Computed values

| compound | symmetry | system | theory | remark | result |
|---|---|---|---|---|---|
| Tm3S4 | I4/mmm | - | r2SCAN+rVV10 | - | incompressibility 90 GPa |
| ordered Sn0.5Ge0.5Te | Pm, No. 6 | (010) surface, top layer half a layer of SnTe, then GeTe | r2SCAN+rVV10 | - | displacement of surface tin atoms away from the middle of the slab -0.13 Å; displacement of surface tellurium atoms away from the middle of the slab -0.23 Å |
| rhombohedral LaOF | R-3m | La 3d core level, reference: fcc lanthanum, in space group 225 | DFT (r2SCAN) | - | core-level shift in the initial-state approximation -3.56 eV |
| Cd2OSe | I-42d | - | DFT (r2SCAN) | - | splitting of the top two valence bands 0.19 eV |
| VMg2N3 | C2/c, No. 15 | (20-1) surface, top layer VMg2N3, then VMg2N3, from the bulk band edges | DFT (r2SCAN) | - | surface electron affinity χ 3.77 eV |
| SmBr3 | Cmcm | - | r2SCAN+rVV10 | - | average volume per atom 29.1 Å^3/atom |
| Ba3Er2Cu2PtO10 | C2/m | - | r2SCAN+U | - | mean Ba Bader volume 22.5 Å3; mean Er Bader volume 12.7 Å3; mean Cu Bader volume 10.4 Å3; mean Pt Bader volume 11.8 Å3; mean O Bader volume 13.0 Å3 |
| RhRuNiNb | Pmmm, No. 47 | - | DFT (r2SCAN) | - | ε″ (interband, 0.5 eV) 49; ε″ (interband, 0.75 eV) 43; ε″ (interband, 1 eV) 43; ε″ (interband, 1.25 eV) 41; ε″ (interband, 1.5 eV) 51; ε″ (interband, 2 eV) 51 |
| nickel oxide (NiO) | R3m, No. 160 | - | DFT (PBEsol) | doubtful: two programs disagree under PBEsol | DOS within ~0.2 eV of EF 0.970 states/eV per atom |
| Na3NpO6H2 | Fdd2, No. 43 | mobile electrons | r2SCAN with spin–orbit coupling | The undoped crystal's own electrons and holes change the coefficient by 10 μV/K or more up to 10²⁰ per cm³ at 900 K, and the second set's often at heavier doping and lower temperature too. Those values, of which some even have their sign reversed, hang on the gap, and on giving electrons and holes the same relaxation time. r2SCAN usually makes a gap too narrow. HSE06 gives these bands a gap of 3.14 eV; The electrons are so heavy that they may hop rather than move in bands, which the calculation assumes | Seebeck coefficient S at room temperature and doping concentration 1e+18 cm⁻³ -814 μV/K; Seebeck coefficient S at room temperature and doping concentration 1e+19 cm⁻³ -616 μV/K; Seebeck coefficient S at room temperature and doping concentration 1e+20 cm⁻³ -417 μV/K; Seebeck coefficient S at room temperature and doping concentration 1e+21 cm⁻³ -212 μV/K |
| barium zincate (BaZnO2) | P3_121, No. 152 | - | DFT (r2SCAN) | - | (∂Eg/∂T)_V at room temperature -0.83 meV/K; fixed-lattice el-ph contribution to ΔEg(ZPR) -373 meV; phonon-induced band gap shift at room temperature (fixed lattice, including zero-point motion) -525 meV |
| LiBaAs | P-6m2 | electrons | r2SCAN with spin–orbit coupling | The undoped crystal's own electrons and holes change the coefficient by 10 μV/K or more up to 10¹⁸ per cm³ at 900 K, and the second set's often at heavier doping and lower temperature too. Those values hang on the gap, and on giving electrons and holes the same relaxation time. r2SCAN usually makes a gap too narrow. HSE06 gives these bands a gap of 1.20 eV | Seebeck coefficient S at T = 600 K and doping concentration 1e+18 cm⁻³ -474 μV/K; Seebeck coefficient S at T = 600 K and doping concentration 1e+19 cm⁻³ -287 μV/K; Seebeck coefficient S at T = 600 K and doping concentration 1e+20 cm⁻³ -169 μV/K; Seebeck coefficient S at T = 600 K and doping concentration 1e+21 cm⁻³ -146 μV/K |
| InScCa2O | P4/mmm, No. 123 | - | DFT (r2SCAN) | - | Drude plasma energy ħΩ_p 0.93 eV; root-mean-square Fermi velocity 2.41 ×10⁵ m/s; resistivity–mean free path product (ρλ) 150 ×10⁻¹⁶ Ω m²; minimum plasma energy ħω_p 0.81 eV; maximum Drude plasma frequency 0.99 eV; ρλ product along the best axis 136 ×10⁻¹⁶ Ω m² |
| Ni2Pd8Ga | C2/m | no spin | DFT (PBEsol) | - | average volume per atom 13.8 Å^3/atom |
| CoRhAl5 | R3m | - | DFT (r2SCAN) | - | DOS within ~0.2 eV of EF 0.410 states/eV per atom; spin polarization around the Fermi energy -19.37 %; largest single-site spin moment (m_max) 1.015 μ_B |
| TlNiFe2Cl8 | Cm | - | r2SCAN+U+rVV10 | - | ΔE_hull 77 meV/atom; calculated density 3.60 g/cm³; SOC-corrected formation energy -1.031 eV/atom |
| PoSe2 | C2/m, No. 12 | - | optB86b-vdW | doubtful: it relaxed to a cell whose proportions differ from the given one's by over 8% | formation enthalpy -0.06 eV/atom |
| Sb49Si11Te40 glass | - | - | r2SCAN with HSE06's shift | a learned potential made the glass; this method failed a lab check: Tauc gap, between like materials | calculated Tauc-plot optical bandgap 0.474 eV |
| CBTSe (BaCu2SnSe4) | Ama2, No. 40 | mobile electrons | HSE06 with spin–orbit coupling | - | Seebeck coefficient S at T = 600 K and doping concentration 1e+18 cm⁻³ -488 μV/K; Seebeck coefficient S at T = 600 K and doping concentration 1e+19 cm⁻³ -303 μV/K; Seebeck coefficient S at T = 600 K and doping concentration 1e+20 cm⁻³ -170 μV/K; Seebeck coefficient S at T = 600 K and doping concentration 1e+21 cm⁻³ -52 μV/K |
| a-Ga0.7Si0.3O1.65/GaN insulator-semiconductor interface | - | - | dielectric-dependent PBE0 | a learned potential made the glass | calculated Eg (insulator) 6.03 eV |
| V3Mn2O8 | C2/m, No. 12 | - | hybrid DFT (HSE06) | - | calculated band gap 1.97 eV |
| CuSc2Si | P2_1/m, No. 11 | - | DFT (r2SCAN) | - | d ln μ/d ln V of the magnetic moment μ 0.41; hydrostatic bulk modulus 94.7 GPa |
| TiZr8 | I4/mmm, No. 139 | - | DFT (r2SCAN) | - | position of the reflectivity dip 480 nm; reflectance at the dip minimum 52 % |
| Ga4CuIr3 | I4/mmm, No. 139 | - | DFT (r2SCAN) | - | ρ × λ (worst axis) 34.6 ×10⁻¹⁶ Ω m² |